## CoSnO3 in R32
SevenNet-l3i5 (machine-learned potential) results
elastic constant C44: 42.46 GPa